* BeHgS₂ (R3m): DFT (r2SCAN) volume of the conventional unit cell (hexagonal axes, 12 atoms) 235.6 Å³
* CuMg2InS4 (I-42m): r2SCAN+rVV10 volume of the conventional unit cell (Z = 2) 347.4 Å³
* SnGe₈Si₃ (P3m1): DFT (r2SCAN) cell volume 276.2 Å³, number of atoms in the cell 12, volume per atom 23.02 Å³
* Na₂CO₃ (C2/m): DFT-PBEsol volume of the unit cell 274.4 Å³, number of atoms in the cell 24